Simulation summary

Co20Al3B6 (Fm-3m) by DFT (r2SCAN) → states at the Fermi level 0.86 per eV per atom